ordered PbSe0.5Te0.5 (Pmn21) by HSE06 -> cell volume V 259.5 Å³, number of atoms in the cell 8
Li6Pd5As (P2/m) by r²SCAN -> cell volume V (Z = 1) 164.9 Å³, volume per atom 13.74 Å³
Pt3In7 (Im-3m) by r²SCAN -> cell volume V 859.2 Å³, number of atoms in the cell 40
Y2C electride (R-3m) by PET-OMAD-S (machine-learned potential) -> cell volume V (hexagonal axes, Z = 3) 200.2 Å³, volume per atom 22.24 Å³
TaNb3Pt4Si4 (Pm) by r²SCAN -> cell volume V 182.0 Å³, number of atoms in the cell 12
K2VO2(PO4) (P21/c) by r²SCAN -> cell volume V (40 atoms) 646.4 Å³
WPd4 (I4/m) by PET-OMat-S (machine-learned potential) -> cell volume V 151.5 Å³, number of atoms in the cell 10
NiZrO3 (R-3) by rigid-ion Morse (force field) -> cell volume V (hexagonal axes) 352.5 Å³, number of atoms in the cell 30
NaZnP (Pnma) by LAK -> cell volume V 213.8 Å³, number of formula units Z 4
C5H4BrNO3 (Pna21) by r2SCAN+rVV10 -> cell volume V 619.9 Å³, number of atoms in the cell 56
Cs2EuAt4 (I4/mmm) by r2SCAN+rVV10 -> cell volume V 800.0 Å³, number of formula units Z 2
K4MgS3 (C2221) by r2SCAN+rVV10 -> cell volume V 951.0 Å³, number of formula units Z 4
ThPtH6 (P-6) by r²SCAN -> cell volume V (8 atoms) 71.04 Å³
SrPd2P4 (I4/mmm) by r²SCAN -> cell volume V (14 atoms) 273.3 Å³
Mn2Fe2PdNi3 (P4/mmm) by r²SCAN -> cell volume V (Z = 1) 99.31 Å³
LuSBr (Pmmn) by rev-vdW-DF2 -> cell volume V 165.0 Å³, number of atoms in the cell 6
Na2SO3 (P-3) by MACE-MPA-0 (a learned potential that was trained on PBE), at its own relaxed structure and not DFT's -> cell volume V 168.7 Å³, number of atoms in the cell 12
TaNb5N6 (P-6m2) by PBEsol -> cell volume V (12 atoms) 125.2 Å³
Li4Rh4Pd4Pt4Ge3Si3 (C2/m) by r2SCAN+rVV10 -> cell volume V 593.1 Å³, number of formula units Z 2
BeGa2O4 (Pnma) by HSE06 -> cell volume V (Z = 4) 252.0 Å³
KLaTi2O6 (Pmm2) by PBEsol -> cell volume V (10 atoms) 117.8 Å³, volume per atom 11.78 Å³
Ru4GeSi3 (R3) by LDA -> cell volume V (hexagonal axes) 312.8 Å³, number of atoms in the cell 24, volume per atom 13.03 Å³
InAl2As3 (P3m1) by PET-OMat-S+D3(BJ) (machine-learned potential) -> cell volume V 147.5 Å³, number of formula units Z 1, volume per atom 24.58 Å³
Ru2Ir2Cu (P-3m1) by r²SCAN -> cell volume V (Z = 1) 67.55 Å³